Computed values

rhombohedral LaSc(BO₃)₂ in No. 148 / r²SCAN / total magnetic moment 0.00 μB per formula unit
orthorhombic Nb₂SiTe₄ in No. 55 / GGA-PBE / total magnetic moment 0.00 μB per formula unit
rhombohedral Ga₃Si₅P₂ in No. 160 / r²SCAN / total magnetic moment 0.00 μB per formula unit
tetragonal V₂ReO₆ in No. 136 / PBE+U / total magnetic moment 5.00 μB per formula unit
monoclinic K₂CdI₄ in No. 4 / r²SCAN / total magnetic moment 0.00 μB per formula unit
monoclinic Pb₃Co₂Si₄O₁₄ in No. 5 / PBE+U (remark: another spin order may be lower) / total magnetic moment 8.00 μB per formula unit
trigonal U₄ReOsAl₆ in No. 164 / PBEsol+SOC (remark: another spin order may be lower) / total magnetic moment 6.69 μB per formula unit
orthorhombic CrSi₄O₁₁ in No. 26 / r²SCAN+U+rVV10 / total magnetic moment 0.00 μB per formula unit